Within MS2, CuNiTe (F-43m) (P = 20 GPa) is found to have a computed band gap of 0.00 eV.
WSnBa2S6 (Pmn21) was studied in GGA-PBEsol, where its energy of formation equals -1.13 eV/atom.
MnGeS4 (C2/m) was studied in r2SCAN+rVV10 and PBEsol+U, where its highest polar longitudinal frequency equals 390 cm-1.
Within r²SCAN, Nb2YK2CsO8 (P-3) is found to have a bulk modulus of 45 GPa.
Within r²SCAN, Co4W2NbZrTa4 (Amm2) ((001)-plane biaxial strain: +0.75%) is found to have a lattice constant a of 4.997 Å, a lattice constant b of 8.741 Å, a lattice constant c of 8.434 Å, a density of 13.62 g/cm³, a mean distance to the nearest neighbour of 2.557 Å and a shortest distance from Nb to its first shell of neighbours of 2.618 Å.
LaMnRuGe2 (I-4m2) was studied in r2SCAN + spin-orbit coupling, where its orbital moments (spins along c, Ru) equals 0.040 μB.
Zn2SiGeP4 (I-4) was studied in MACE-MPA-0 (machine-learned potential), where its shear modulus (Hill average) equals 39.48 GPa, its Young's modulus (Hill average) equals 102.4 GPa, its highest zone-centre vibration of the computed cell equals 413.6 cm⁻¹, its energy of mixing from ZnSiP2 and ZnGeP2 in the I-42d structure equals -4.195 meV/atom, its Poisson's ratio (Hill average) equals 0.296 and its longitudinal speed of sound in a polycrystal equals 6.088 km/s.
Within r²SCAN, Rh3CoV2 (Cmmm) is found to have a site moments (V) of 1.03 μB and a site moments (Co) of -1.73 μB.
Sc3SeS2 (P-3m1) (spin-orbit: if heavy) was studied in linear response in r2SCAN, where its electron-phonon coupling λ equals 0.83.
Sb2S2Se (R-3m) was studied in rev-vdW-DF2, where its energy of formation equals -0.27 eV/atom.
Y4CoIr (C2/c) was studied in r²SCAN, where its net moment equals 0.02 μB/atom.
BiSc3O6 (R-3) was studied in LDA, where its energy of formation equals -3.18 eV/atom.
Rh2SrB2N (I4/mmm) was studied in SevenNet-l3i5 (machine-learned potential), where its lowest optical phonon at the zone centre (negative if imaginary) equals 106.2 cm⁻¹.
PdY2La (P4/mmm) was studied in r²SCAN, where its electrons per atom (filled shells, La 5d) equals 2.5, its band centre from the Fermi level (filled shells, La 5d) equals -0.91 eV, its electrons per atom (filled shells, La 4f) equals 0.1, its band centre from the Fermi level (filled shells, La 4f) equals -0.54 eV, its electrons per atom (filled shells, Y 4d) equals 1.9 and its band centre from the Fermi level (filled shells, Y 4d) equals -1.58 eV.
RhInBa3O6 (R-3c) was studied in r²SCAN, where its computed band gap equals 2.30 eV.
Electrons in CoSc7Br12 (R-3) was studied in r2SCAN + spin-orbit coupling (remark: The undoped crystal's own electrons and holes change the coefficient by 10 μV/K or more up to 10²⁰ per cm³ at 300 K, up to 10²¹ at 600 K and up to 10²¹ at 900 K, and the second set's often at heavier doping and lower temperature too. Those values, of which some even have their sign reversed, hang on the gap, and on giving electrons and holes the same relaxation time. r2SCAN usually makes a gap too narrow. HSE06 gives these bands a gap of 0.64 eV; The electrons are so heavy that they may hop rather than move in bands, which the calculation assumes), where its highest power factor over relaxation time (300 K) equals 3.1 ×10¹⁰ W/(m K² s) and its highest power factor over relaxation time (600 K) equals 0.73 ×10¹⁰ W/(m K² s).
Within r²SCAN, Fe2PSe3 (Pm) is found to have a plasma frequency of 1.12 eV, a rms Fermi velocity of 3.12 ×10⁵ m/s, a resistivity times mean free path of 132 ×10⁻¹⁶ Ω m², a lowest plasma frequency of 0.70 eV, a highest plasma frequency of 1.61 eV and a resistivity times mean free path along best axis of 73.1 ×10⁻¹⁶ Ω m².
Within GGA-PBEsol, YN (P63/mmc) (+3% shear strain between [1-100] and [11-20]) is found to have a lowest optical phonon at the zone centre (negative if imaginary) of 123.1 cm⁻¹.
Within GGA-PBEsol, Al3Mo (P4/mmm) (remark: doubtful) is found to have a density of states within about 0.2 eV of the Fermi level of 0.596 states/eV per atom and a mean Fermi velocity of 5.006 10⁵ m/s.
Within r²SCAN, AlCo2Zr2 (P4/mbm) is found to have a quadrupole coupling size (Co) of 35.7 MHz, a highest NQR line (Co) of 6.82 MHz, a field gradient Vzz (Al) of 1.93 ×10²¹ V/m², a field gradient's asymmetry (Al) of 0.00, a quadrupole coupling size (Al) of 6.83 MHz and a highest NQR line (Al) of 2.05 MHz.
Within r²SCAN, glassy Si0.456C0.253N0.291:H (21 at.% H, ρ = 2.176 g/cm³) (remark: a learned potential made the glass) is found to have a static dielectric constant of 7.042.
Within HSE, Pb2Cu4SeSTe4 (Cm) is found to have a density of states within about 0.4 eV of the Fermi level of 0.227 states/eV per atom.
Within r²SCAN, Sn7Ga4Ba3 (C2/m) is found to have an energy of formation of -0.38 eV/atom.
Within r2SCAN-L, P substituting for Sb in LaZnSbS (R-3m) (1 in 8) (remark: doubtful: it includes the strain energy of another functional's geometry) is found to have a substitution energy of -0.04 eV.
Within r2SCAN+rVV10, InKP2S7 (C2) is found to have a hole mass (along b) of 0.93 m_e, a hole mass (at 14° from the normal to the bc plane) of 1.9 m_e and a hole mass (at 14° from c) of 6.7 m_e.
glassy Ge–Si–As–Se (17 at.% Ge, 15 at.% Si, 8 at.% As and 60 at.% Se) was studied in r2SCAN+rVV10 (remark: a learned potential made the glass), where its density equals 3.90 g/cm³.
Within r²SCAN, CoFeZrSc (F-43m) is found to have a mean Bader charge (Sc) of 1.43 e, a mean Bader charge (Zr) of 1.22 e, a mean Bader charge (Fe) of -1.30 e and a mean Bader charge (Co) of -1.35 e.
Within r²SCAN, Ga2ZnMo (I4/mmm) is found to have a permittivity at 633 nm (ε1) of 25 and a permittivity at 633 nm (ε2) of 12.
Within r²SCAN, Ga5Co2Ti4 (P2/m) is found to have a resistivity times mean free path along worst axis of 56.4 ×10⁻¹⁶ Ω m².
Within r²SCAN, TaHf5C6(1 0 -1) (C2/m) is found to have a surface energy of 1.79 J/m2.
Within r²SCAN, TaNb2HfN4 (P3m1) (constrained to the HfNb2VN4 lattice) is found to have a resistivity from phonons at 300 K (in the basal plane) of 20.64 μΩ cm, a resistivity from phonons at 300 K (along c) of 106.6 μΩ cm, an electron-phonon coupling constant λ of 0.257 and an electrons' mean free path at 300 K of 10.88 nm.
SnNiLi2O4 (I-4m2) was studied in r2SCAN+U, where its energy above hull equals 12 meV/atom, its density equals 5.56 g/cm³ and its formation energy with spin-orbit coupling equals -1.895 eV/atom.